CoPt$_8$ intermetallic (I4/mmm) by DFT (r2SCAN) → density 20.00 g/cc, decomposition energy (negative if stable) -7 meV per atom, E$_{coh}$ 5.65 eV per atom, N(E$_F$) 1.05 per eV per atom
Ga3Al13 (Amm2) by DFT (r2SCAN) → elastic stiffness C44 23.3 GPa, elastic stiffness C55 36.5 GPa, elastic stiffness C66 34.6 GPa
GeSeTe$_3$Zr (Cmc2$_1$) by HSE06 + SOC → Seebeck coefficient S (undoped, DOS scattering, 600 K) 376 μV/K, Seebeck coefficient S (undoped, DOS scattering, 900 K) 252 μV/K
PdS(110) on Y$_2$SiO$_5$(20$\bar{1}$) by r²SCAN+rVV10 → interfacial work of separation 0.55 J/m2, minimum interfacial distance 2.10 Å, interface dipole barrier 0.20 eV
InGa4SbP4 (Cm) by DFT (r2SCAN) → density 4.649 g/cc, average nearest-neighbor distance 2.402 Å, lattice parameter a 20.82 Å, b 4.008 Å, c-axis lattice parameter 5.685 Å, conventional unit cell angle β 105.7 deg
ScMoC2 (P63/mmc) by DFT (r2SCAN) → plasma frequency ω$_p$ 4.34 eV, root mean square (RMS) electron velocity on the Fermi surface 3.34 ×10⁵ m/s, figure of merit ρ$_{0λ}$ 9.50 ×10⁻¹⁶ Ω m², minimum plasma energy ħω_p 2.88 eV, ω$_p$,max 4.92 eV, ρ$_{0λ}$ along the best axis 7.15 ×10⁻¹⁶ Ω m²
P$_6$Sb$_4$Se$_{18}$ (P2$_1$/c), O incorporated on the Se sublattice (O$_\text{Se}$), site 4e at 0.43 0.14 0.38 by r²SCAN+rVV10 with HSE06 band edges (remark: further charges may be stable) → (+1/0) thermodynamic transition level above the valence band edge 0.05 eV, (+1/0) thermodynamic transition level below the conduction band edge 2.02 eV, (0/-2) thermodynamic transition level above the valence band edge 1.65 eV, (0/-2) thermodynamic transition level below the conduction band edge 0.42 eV
MnNi$_3$Zn$_4$ intermetallic (Immm) by DFT (r2SCAN) → average volume per atom 12 Å³/atom
β-Ga$_2$O$_3$(100)/TaRh$_3$ interface by DFT (r2SCAN) → interface energy E$_{int}$ 2.06 J/m2
Ba$_3$MgO$_9$Sb$_2$ (P6$_3$/mmc) by DFT (r2SCAN) → ΔH$_f$ -2.5 eV per atom
chromium vanadium oxide (Cr$_2$VO$_5$) (I4$_1$/amd) by r²SCAN+U → effective mass of electrons 1.50 m0
scandium titanium nitride (Sc$_8$TiN$_6$) (R$\bar{3}$), (2$\bar{1}$$\bar{1}$3) surface by DFT (r2SCAN) → vacuum work function 3.0 eV